Computed values

DFT (r2SCAN) predicts that ordered V2Sn0.5Ge0.5C (P-6m2) has a formation energy per atom of -0.45 eV atom⁻¹.